RuRhPd2 (R3m) | DFT-r2SCAN | real relative permittivity (n² − k²) at 633 nm -19 | Im(ε) at 633 nm 34